Calculated properties

Ag2MnGaS4 (I-4) by HSE06 => calculated gap of one spin 3.33 eV
SrGa2I8 (C2/m) by r2SCAN+rVV10 => mean electron mass 0.67 electron masses
LuNiO3 perovskite (P21/c), for T = 300 K by r2SCAN+U => lattice thermal conductivity within one 100 nm grain (a) 3.9 W/(m K), lattice thermal conductivity within one 100 nm grain (b) 4.5 W/(m K), lattice thermal conductivity within one 100 nm grain (c) 4.0 W/(m K)
Ba4Ag2In (R-3m) by r2SCAN => resistivity times mean free path along worst axis 33.7 ×10⁻¹⁶ Ω m², spin polarisation of current -18 %
BiRhSe (P213) by r2SCAN => electronic permittivity 27.1, ionic permittivity 7.91, refractive index 5.20, birefringence 0.000, reflectance below the gap 0.459, electronic polarisability 13.6 Å³ per formula unit
Ag3ZrNbS5 (P1) by r2SCAN+rVV10 => volume 19.9 Å³ per atom
KMgBr2Cl (P21/m) by r2SCAN => Frohlich binding (hole) 268 meV, Frohlich binding (electron) 78 meV
BaSrZr2O6 (I-42m), (100) facet, 8.7 Å thick film by PBE0@PBE => surface ionization energy 7.33 eV
NaZnCl3 (Cmc21) by LDA (remark: doubtful: it includes the strain energy of another functional's geometry) => energy of formation -1.55 eV per atom
Ba2Mg2P3 (C2/m) by r2SCAN+SOC (remark: The undoped crystal's own electrons and holes change the coefficient by 10 μV/K or more up to 10¹⁸ per cm³ at 600 K and up to 10¹⁹ at 900 K, and the second set's often at heavier doping and lower temperature too. Those values, of which some even have their sign reversed, hang on the gap, and on giving electrons and holes the same relaxation time. r2SCAN usually makes a gap too narrow. HSE06 gives these bands a gap of 0.94 eV) => undoped carriers of each sign (300 K) 4.6e+14 per cm³, undoped carriers of each sign (600 K) 4e+17 per cm³, undoped carriers of each sign (900 K) 4.8e+18 per cm³
Zr2Ni3RhSi4 (P-4m2) by r2SCAN => elastic constant (C11) 292 GPa, elastic constant (C12) 109 GPa, elastic constant (C13) 160 GPa, elastic constant (C33) 279 GPa, elastic constant (C44) 99.7 GPa, elastic constant (C66) 92.5 GPa
Rb2Zn3PdF12 (R-3m) by r2SCAN shifted to the HSE06 gap => refractive index at 589 nm (across c) 1.65, refractive index at 589 nm (along c) 1.68
KY(CN2)2 (Pbcn) by r2SCAN => volume 16.2 Å³ per atom
Er3Ag3Ga8 (Immm) by r2SCAN => reflectance (450 nm) 60 %, reflectance (550 nm) 60 %, reflectance (633 nm) 61 %, reflectance (650 nm) 60 %
BiSiTe3 (R-3), N on Te's site, in the growth that favours it most by r2SCAN+rVV10 with HSE06 band edges => formation energy with Fermi level at valence band top (charge 0) 3.73 eV, formation energy with Fermi level at valence band top (charge -1) 3.75 eV
Ac2O2(SO4) (C2/c) by r2SCAN => nearest neighbours (S–O) 1.48 Å, nearest neighbours (Ac–O) 2.48 Å
SrCa2Pt2Zn2P4 (P-3m1) by r2SCAN, from the Fermi surface => mean plasma frequency 3.89 eV
Cs3NaCa2F9 (P-3m1) by r2SCAN => nearest neighbours (Ca–F) 2.24 Å, nearest neighbours (Na–F) 2.30 Å, nearest neighbours (Cs–F) 3.15 Å
LaIrPN (P4/nmm) by r2SCAN => unscreened plasma energy of free electrons 2.05 eV, least unscreened plasma energy over polarisations 1.66 eV, lowest plasmon 16.63 eV, sunlight absorbed by an opaque piece 64 %, daylight through a 10 nm film 41 %, width of hyperbolic range 0.00 eV
Zn2GeSiN4 (I-4) by r2SCAN (remark: signs depend on the cell's orientation) => electrons' part of the Pockels coefficient (r41) -0.67 pm/V, electrons' part of the Pockels coefficient (r63) -0.66 pm/V, electrons' part of the Pockels coefficient (r51) 0.16 pm/V, electrons' part of the Pockels coefficient (r13) 0.16 pm/V
NaTlCdSe2 (C2/m) by PET-OMAD-S (machine-learned potential) => shear modulus (Hill average) 11.76 GPa, Young's modulus (Hill average) 30.68 GPa, Poisson's ratio (Hill average) 0.304, longitudinal speed of sound in a polycrystal 2.634 km/s, transverse speed of sound in a polycrystal 1.398 km/s, elastic Debye temperature 154.2 K
LaGaSe2 (Cm) by r2SCAN => refractive indices for light polarised (at θ = 3° from z and φ = 0° from x) 3.248, refractive indices for light polarised (at θ = 87° from z and φ = 180° from x) 3.342, refractive indices for light polarised (along b) 3.586
luzonite-type InGa3As4 by PBEsol0 => volume 23.4 Å³ per atom
UI2Br2 (C2/c) by r2SCAN+rVV10 => mean Bader charge (U) 2.09 e, mean Bader charge (I) -0.45 e, mean Bader charge (Br) -0.59 e
Sr2IrCoSi2 (P-4m2), substitutional Pt on the Ir site, 1 in every 4 substituted by HSE06 => density of states within about 0.4 eV of the Fermi level 0.376 states/eV per atom
cubic Laves phase EuPt2, (111) facet, terminated by a half-occupied layer of Pt, with Eu beneath by r2SCAN => outer atoms move out from slab middle (Pt) -0.11 Å
Ta5Si3N (P63/mcm) by r2SCAN => permittivity at 633 nm (ε1) -3.0, permittivity at 633 nm (ε2) 25
KCdAsBr6 (P312) by r2SCAN+rVV10 => energy above hull 50 meV/atom, cohesive energy 2.54 eV/atom, density 3.97 g/cm³
CdPb3S2SeTe (I4mm), with the lattice vectors of MgPb3S2SeTe by SCAN+rVV10 => density of states within about 0.4 eV of the Fermi level 0.098 states/eV per atom
TlCaInCl6 (P-31c) by r2SCAN+rVV10 => distance to the next valence band 0.36 eV
KBe2B3O7 (C2/c) by r2SCAN+SOC => valence spin splitting 0.00 meV, valence spin splitting coefficient α 0.00 eV Å, conduction spin splitting 0.00 meV, conduction spin splitting coefficient α 0.00 eV Å
Rb3ClBr2 (P-3m1), on the lattice of Cs3ClBr2 by TM => calculated smallest direct gap 4.036 eV